Ta3N5(001)/GaSb(110) junction / r²SCAN+rVV10 / ideal work of separation (W_sep): 0.62 J/m^2 / minimum distance across the interface d_min: 2.01 Å / interface dipole (ID): -0.49 eV
MnIr(112)/PtO2(010) junction / r²SCAN+rVV10 (remark: this method failed a lab check: work of separation) / ideal work of separation (W_sep): 3.57 J/m^2
RuAl(110)/NbIr(110) junction / r²SCAN+rVV10 / ideal work of separation (W_sep): 5.33 J/m^2 / minimum distance across the interface d_min: 2.39 Å / Φ(film) − Φ(substrate): 0.237 eV
Cmcm ZrSi2(021) on C2/m Nb6C5(021) / r²SCAN+rVV10 / ideal work of separation (W_sep): 2.56 J/m^2 / minimum distance across the interface d_min: 1.88 Å / Φ(film) − Φ(substrate): 1.37 eV
P43212 ZnP2(001) on P21/c TaON(100) / r²SCAN+rVV10 / ideal work of separation (W_sep): 1.10 J/m^2 / minimum distance across the interface d_min: 2.00 Å / interface dipole (ID): -0.583 eV
Ta2B(001)/SrPd2(100) junction / r²SCAN+rVV10 / ideal work of separation (W_sep): 3.36 J/m^2 / minimum distance across the interface d_min: 2.58 Å / Φ(film) − Φ(substrate): 1.33 eV
B6As(10-11)/Cu3TaS4(110) junction / r²SCAN+rVV10 / ideal work of separation (W_sep): 1.68 J/m^2 / minimum distance across the interface d_min: 1.93 Å / interface dipole (ID): 1.56 eV
LaMg(100)/YZn(100) junction / r²SCAN+rVV10 / ideal work of separation (W_sep): 2.15 J/m^2 / minimum distance across the interface d_min: 2.94 Å / Φ(film) − Φ(substrate): -1.84 eV
CoSi2(111)/BaO(100) junction / r²SCAN+rVV10 (remark: this method failed a lab check: work of separation) / ideal work of separation (W_sep): 1.01 J/m^2
SnS2(0001)/CsHgF3(100) junction / r²SCAN+rVV10 / ideal work of separation (W_sep): 0.381 J/m^2 / minimum distance across the interface d_min: 2.69 Å / interface dipole (ID): -0.586 eV
P21/m Ta2Se3(10-1) on P42/nmc HfO2(100) / r²SCAN+rVV10 (remark: this method failed a lab check: work of separation) / ideal work of separation (W_sep): 0.72 J/m^2
VH2(111)/TiO2(101) [I41/amd] junction / r²SCAN+rVV10 (remark: this method failed a lab check: work of separation) / ideal work of separation (W_sep): 0.633 J/m^2
Fm-3m TmN(100) on P63mc ZnO(10-10) / r²SCAN+rVV10 / ideal work of separation (W_sep): 1.70 J/m^2 / minimum distance across the interface d_min: 2.05 Å / interface dipole (ID): -1.11 eV
InGaP2(100) [zincblende (110)]/GaP(110) junction / r²SCAN+rVV10 / ideal work of adhesion: 2.02 J/m^2 / closest atomic contact across the interface: 2.33 Å / interfacial dipole step Δ_dip: 0.12 eV
Nb(110) on Ti2N(110) (anti-rutile structure) / r²SCAN+rVV10 / separation work: 3.70 J/m^2 / interfacial work of adhesion (bounded above by 2γ of the metal): 3.70 J/m^2 / contact angle θ: 60 deg / interfacial distance: 1.65 Å
YPtSb(100)/KCl(100) junction, coincidence cell 2 / r²SCAN+rVV10 / ideal work of separation (W_sep): 0.594 J/m^2 / minimum distance across the interface d_min: 2.99 Å / interface dipole (ID): 2.17 eV
Nb3Pt(100)/K2S3(010) junction / r²SCAN+rVV10 (remark: this method failed a lab check: work of separation) / ideal work of separation (W_sep): 3.01 J/m^2
Sr2Nb5O9(001)/LaGa2(10-12) junction / r²SCAN+rVV10 / ideal work of separation (W_sep): 2.13 J/m^2 / minimum distance across the interface d_min: 2.42 Å / Φ(film) − Φ(substrate): 0.705 eV
Fm-3m Na2O(110) on Pnma MoO3(100) / r²SCAN+rVV10 / ideal work of separation (W_sep): 0.721 J/m^2 / minimum distance across the interface d_min: 2.27 Å / interface dipole (ID): -2.56 eV
ScSi(001)/Cu3Au(110) junction, coincidence cell 2 / r²SCAN+rVV10 / ideal work of separation (W_sep): 2.95 J/m^2 / minimum distance across the interface d_min: 2.29 Å / Φ(film) − Φ(substrate): -1.11 eV
Ta2O5(100)/Ca2Si(001) junction / r²SCAN+rVV10 / ideal work of separation (W_sep): 1.38 J/m^2 / minimum distance across the interface d_min: 2.19 Å / interface dipole (ID): 1.81 eV
Ba3V2O8(01-12)/Ba3Nb2O8(01-12) junction, coincidence cell 2 / r²SCAN+rVV10 / ideal work of separation (W_sep): 1.71 J/m^2 / minimum distance across the interface d_min: 2.53 Å / interface dipole (ID): -0.0314 eV
NbAu2(11-20)/SrRuO3(100) junction / r²SCAN+rVV10 / ideal work of separation (W_sep): 2.81 J/m^2 / minimum distance across the interface d_min: 1.92 Å / Φ(film) − Φ(substrate): 1.92 eV
tetragonal YSi2(001)/LiI(100) junction / r²SCAN+rVV10 (remark: this method failed a lab check: work of separation) / ideal work of separation (W_sep): 0.24 J/m^2
Au(001) coating on ZrO2-terminated BaZrO3(001) / r²SCAN+rVV10 (remark: this method failed a lab check: a work of adhesion's change between two substrates) / separation work: 0.990 J/m^2 / interfacial work of adhesion (bounded above by 2γ of the metal): 0.990 J/m^2 / contact angle θ: 107 deg
SnSb2Te4(0001)/KErTe2(0001) junction / r²SCAN+rVV10 / ideal work of separation (W_sep): 0.34 J/m^2 / minimum distance across the interface d_min: 3.66 Å / interface dipole (ID): 2.59 eV
ZrS3(001)/GaAs(110) junction / r²SCAN+rVV10 / ideal work of separation (W_sep): 0.26 J/m^2 / minimum distance across the interface d_min: 3.38 Å / interface dipole (ID): 0.04 eV
Ccce AuSn4(010) on P-4m2 InGaSb2(100) [zincblende (110)] / r²SCAN+rVV10 (remark: this method failed a lab check: work of separation) / ideal work of separation (W_sep): 0.62 J/m^2
P63/mmc ZrNi3(10-10) on C2/c MgGeO3(110) / r²SCAN+rVV10 (remark: this method failed a lab check: work of separation) / ideal work of separation (W_sep): 1.61 J/m^2
ZnAl2Se4(100)/ZnGa2S4(100) junction / r²SCAN+rVV10 / ideal work of separation (W_sep): 1.54 J/m^2 / minimum distance across the interface d_min: 2.26 Å / interface dipole (ID): -0.0920 eV
ZnIn2Te4(100)/FeAs2(101) junction / r²SCAN+rVV10 / ideal work of separation (W_sep): 0.77 J/m^2 / minimum distance across the interface d_min: 2.44 Å / interface dipole (ID): 0.26 eV
Ta2N(11-2-1)/PbS(110) junction / r²SCAN+rVV10 (remark: this method failed a lab check: work of separation) / ideal work of separation (W_sep): 2.14 J/m^2